Calculated properties

r2SCAN gives As₄Ni₃PdTi₂Zr (Pm, no. 6) an energy above the ground-state hull of 35 meV/atom, a cohesive energy of the solid of 4.83 eV atom⁻¹, a DOS at E_F of 0.16 per eV per atom, a band-structure Sommerfeld coefficient γ_band of 4.2 mJ/(mol K²) and a density of 7.43 g/cm^3. r2SCAN gives Pd₅RhSc₆ (Cmmm, no. 65) an energy above the ground-state hull of 6 meV/atom, a cohesive energy of the solid of 5.11 eV atom⁻¹, a DOS at E_F of 0.59 per eV per atom, a band-structure Sommerfeld coefficient γ_band of 16.6 mJ/(mol K²) and a density of 7.09 g/cm^3. r2SCAN gives SrNiSn2Ge (I4mm) an energy above the ground-state hull of 21 meV/atom, a cohesive energy of the solid of 3.82 eV atom⁻¹, a DOS at E_F of 0.31 per eV per atom, a band-structure Sommerfeld coefficient γ_band of 3.60 mJ/(mol K²), a density of 6.71 g/cm^3 and an energy of formation including the spin-orbit interaction of -0.446 eV atom⁻¹. r2SCAN gives As₂LaPd₄ (P4₂/mnm, no. 136) an energy above the ground-state hull of 0.0 meV/atom, a cohesive energy of the solid of 4.55 eV atom⁻¹, a DOS at E_F of 0.60 per eV per atom, a band-structure Sommerfeld coefficient γ_band of 9.94 mJ/(mol K²) and a density of 9.50 g/cm^3. r2SCAN gives CaGeRu (P4/nmm, no. 129) an energy above the ground-state hull of 0.0 meV/atom, a cohesive energy of the solid of 4.69 eV atom⁻¹, a DOS at E_F of 0.33 per eV per atom, a band-structure Sommerfeld coefficient γ_band of 2.34 mJ/(mol K²) and a density of 5.74 g/cm^3. r2SCAN predicts that La₂O₂Sc₄Sn₃ (I4/mmm, no. 139) has an energy above the ground-state hull of 56 meV/atom, a cohesive energy of the solid of 5.29 eV atom⁻¹, a DOS at E_F of 0.33 per eV per atom, a band-structure Sommerfeld coefficient γ_band of 8.6 mJ/(mol K²), a density of 5.66 g/cm^3 and an energy of formation including the spin-orbit interaction of -1.707 eV atom⁻¹. r2SCAN gives Al₃Ni₄Si (P4/mmm, no. 123) an energy above the ground-state hull of 25 meV/atom, a cohesive energy of the solid of 4.86 eV atom⁻¹, a DOS at E_F of 0.33 per eV per atom, a band-structure Sommerfeld coefficient γ_band of 6.24 mJ/(mol K²) and a density of 6.21 g/cm^3. r2SCAN predicts that Ag₂Ba₃Pt (P2/m, no. 10) has an energy above the ground-state hull of 107 meV/atom, a cohesive energy of the solid of 3.32 eV atom⁻¹, a DOS at E_F of 0.63 per eV per atom, a band-structure Sommerfeld coefficient γ_band of 8.94 mJ/(mol K²), a density of 6.33 g/cm^3 and an energy of formation including the spin-orbit interaction of -0.374 eV atom⁻¹.